{"compound": "ZnPS3/MgPSe3 vdW heterojunction", "method": "r2SCAN+rVV10 with HSE06 band edges", "conduction band offset of the top layer with respect to the bottom layer [eV]": 0.200}
{"compound": "Cu2WS4/PtSe2 vdW heterojunction", "method": "r2SCAN+rVV10 with HSE06 band edges", "conduction band offset of the top layer with respect to the bottom layer [eV]": 0.279}
{"compound": "ZrSe2/WSeTe vdW heterojunction", "method": "r2SCAN+rVV10 with HSE06 band edges", "remark": "unreliable, as it has next to no gap", "conduction band offset of the top layer with respect to the bottom layer [eV]": -1.38}